formula & space group & theory & shear modulus μ [GPa] & elastic modulus (E) [GPa] & Poisson ratio (ν) & crystal density [g/cm3] & bulk modulus [GPa] & A^U \\
\hline
tetragonal SnPdRhLaSb & #129 & DFT-r2SCAN & 38.5 & 103 & 0.34 & 8.83 & 108 & 0.49 \\